Computed values

* monoclinic Rh₄PdPt₈ (C2/m): r2SCAN energy above the convex hull 7 meV atom⁻¹, crystal binding energy relative to isolated atoms 5.51 eV/atom, electronic density of states at the Fermi level N(E_F) 1.30 per eV per atom, band-structure Sommerfeld coefficient γ_band 39.8 mJ/(mol K²), ρ 17.86 g/cm3, SOC-corrected formation energy -0.028 eV/atom
* Ti2CN4 (P-3m1): r2SCAN lowest ω_opt(Γ) (< 0 if imaginary) 170.9 1/cm, coefficient of linear expansion at 300 K averaged over the three principal axes 7.308 10⁻⁶/K, CTE perpendicular to c at 300 K 8.643 10⁻⁶/K, c-axis coefficient of thermal expansion (CTE) at 300 K 4.638 10⁻⁶/K, average Grüneisen parameter at 300 K 1.549, heat capacity C_p at 300 K 116.20 J/(mol K)
* orthorhombic CsK₂Fe₈Te₈ (Immm): r2SCAN, harmonic first phonon band gap edge ratio from r2SCAN (upper/lower, 1 when there is no gap) 1, E_ZPE (r2SCAN) 23.2 meV atom⁻¹, lattice vibrational entropy (r2SCAN, T = 298 K) 794 J/(mol K)
* cubic IrGe₂ (Fm-3m): r2SCAN energy above the convex hull 52 meV atom⁻¹, crystal binding energy relative to isolated atoms 5.18 eV/atom, electronic density of states at the Fermi level N(E_F) 0.38 per eV per atom, band-structure Sommerfeld coefficient γ_band 2.67 mJ/(mol K²), ρ 10.82 g/cm3, SOC-corrected formation energy -0.207 eV/atom
* Ta2Co (I4/mcm), -1.6% uniaxial strain along [001]: PBEsol+DMFT electronic specific heat coefficient C_el/T 5.670 mJ/(mol K²)
* orthorhombic CuMgO₂ (Cmme): r2SCAN C_V at 50 K 6.4 J/(mol K), C_V at 100 K 26.4 J/(mol K), C_V at 200 K 62.0 J/(mol K), C_V at 298 K 78.8 J/(mol K), C_V at 600 K 93.6 J/(mol K), C_V at 1000 K 97.6 J/(mol K)
* hexagonal BaHfSi₃O₉ (P-6c2): r2SCAN C_V at 50 K 42 J/(mol K), C_V at 100 K 99 J/(mol K), C_V at 200 K 181 J/(mol K), C_V at 298 K 231 J/(mol K), C_V at 600 K 304 J/(mol K), C_V at 1000 K 330 J/(mol K)
* CaTi2O4-type triiron tetraoxide (Fe3O4): r2SCAN+U phonon entropy at 50 K 6.3 J/(mol K), phonon entropy at 100 K 29.4 J/(mol K), phonon entropy at 200 K 85.4 J/(mol K), phonon entropy at 298 K 135.8 J/(mol K), phonon entropy at 600 K 243.6 J/(mol K), phonon entropy at 1000 K 329.0 J/(mol K); vs experimental value: Fe3O4 (magnetite, Fd-3m): standard entropy 146.5 J/(mol K) (298 K)